First-principles data

Compound; Symmetry; System; Functional; Lowest optical phonon at the zone centre (negative if imaginary) [cm⁻¹]
MoYRa2O6; No. 225; (001) biaxial strain, ε∥ = +1.5%, ε⊥ = 0; r²SCAN; 82.20